{"compound": "Na3PaPu3Se8", "space_group": "R-3m", "method": "r2SCAN+rVV10", "mean Bader basin volume (Na) [Å³]": 9.7, "mean Bader basin volume (Pa) [Å³]": 21.0, "mean Bader basin volume (Pu) [Å³]": 21.7, "mean Bader basin volume (Se) [Å³]": 37.9}
{"compound": "FrCdCl3", "space_group": "Pm-3m", "method": "r2SCAN+rVV10", "mean Bader basin volume (Fr) [Å³]": 39.8, "mean Bader basin volume (Cd) [Å³]": 15.5, "mean Bader basin volume (Cl) [Å³]": 29.6}
{"compound": "ZrRuAl2", "space_group": "P4/mmm", "method": "r²SCAN", "mean Bader basin volume (Zr) [Å³]": 17.7, "mean Bader basin volume (Ru) [Å³]": 25.6, "mean Bader basin volume (Al) [Å³]": 10.7}
{"compound": "Ba3Nb16O23", "space_group": "Cmmm", "method": "r²SCAN", "mean Bader basin volume (Ba) [Å³]": 22.2, "mean Bader basin volume (Nb) [Å³]": 12.5, "mean Bader basin volume (O) [Å³]": 12.1}
{"compound": "demicheleite-(I) (BiSI)", "space_group": "Pnma", "method": "r2SCAN+rVV10", "mean Bader basin volume (Bi) [Å³]": 24.1, "mean Bader basin volume (S) [Å³]": 26.9, "mean Bader basin volume (I) [Å³]": 41.7}
{"compound": "CaMn3Ga4O12", "space_group": "Im-3", "method": "r2SCAN+U", "mean Bader basin volume (Ca) [Å³]": 11.3, "mean Bader basin volume (Mn) [Å³]": 8.6, "mean Bader basin volume (Ga) [Å³]": 6.7, "mean Bader basin volume (O) [Å³]": 11.3}
{"compound": "Fe5V14O32", "space_group": "P1", "method": "r2SCAN+U", "mean Bader basin volume (Fe) [Å³]": 9.3, "mean Bader basin volume (V) [Å³]": 7.4, "mean Bader basin volume (O) [Å³]": 12.5}
{"compound": "ScMnAl5", "space_group": "P4/mmm", "method": "r²SCAN", "mean Bader basin volume (Sc) [Å³]": 11.5, "mean Bader basin volume (Mn) [Å³]": 25.0, "mean Bader basin volume (Al) [Å³]": 16.4}